Calculated properties

Ca<sub>2</sub>Sr<sub>2</sub>Sb<sub>2</sub>S (No. 139) / rev-vdW-DF2 / unit-cell volume (14 atoms) 458.4 Å³
Cd2MnI6 (P-31m) / r²SCAN+U+rVV10 / conventional cell volume 317.5 Å³ / number of formula units Z 1